r²SCAN run on Ag6AsPS6 [R3] finished: cell volume V (hexagonal axes, Z = 3) = 899.1 Å³
r²SCAN run on Be3OC2N4 [P3m1] finished: unit cell volume = 84.10 Å³, number of formula units Z = 1
r2SCAN+rVV10 run on BiXeBr3 [I4132] finished: unit-cell volume = 1572 Å³, number of formula units Z = 8
PET-OMat-S (machine-learned potential) run on Pb3Y [Pm-3m] finished: volume of the conventional unit cell = 117.6 Å³, number of atoms in the cell = 4
PET-OMAD-S (machine-learned potential) run on Au3PtMg4Sb4 [P-43m] finished: conventional cell volume (12 atoms) = 262.1 Å³, volume per atom = 21.84 Å³
r²SCAN run on Ag3Ba [R-3m] finished: unit cell volume (hexagonal axes) = 328.4 Å³, number of atoms in the cell = 12
r²SCAN run on PtAgMo [Cmmm] finished: cell volume V = 189.9 Å³, number of atoms in the cell = 12
HSE run on K2Ru2O3(PO4)2 [R32] finished: unit-cell volume (hexagonal axes, Z = 3) = 714.5 Å³